Calculated properties

Q: What does PBEsol+U give for BeCdZn2Se4 in R3m?
A: The average electron effective mass is 0.13 m0.

Q: What does r²SCAN+rVV10 give for LiPtH2F8 in P-1?
A: The average electron effective mass is 20.00 m0.

Task: estimate the DFT-r2SCAN result for Na3Tm2BiS6 in C2/m.
Answer: average electron effective mass 0.75 m0

Task: estimate the PBEsol+SOC result for Zr2TiS6 in P-31m (remark: doubtful).
Answer: average electron effective mass 0.63 m0

Q: What does r²SCAN+U give for MnNbMoO6 in P42nm?
A: The average electron effective mass is 2.80 m0.

Task: estimate the optB88-vdW result for YLuO3 in R32.
Answer: average electron effective mass 0.45 m0

Task: estimate the DFT-PBEsol result for Ba2ZnHgO4 in P21/m ((2,2) superlattice).
Answer: average electron effective mass 0.58 m0

Q: What does DFT-r2SCAN give for BaTe3O8 in C2/c?
A: The average electron effective mass is 0.75 m0.